Computed values

DFT (r2SCAN) gives cubic Ba2BiTaO6 (Fm-3m) a volume of the conventional unit cell of 637.2 Å³ and a number of atoms in the cell of 40.

r²SCAN+rVV10 gives KCdGeP2 (P-1) a volume of the conventional unit cell of 486.8 Å³ and a number of formula units Z of 4.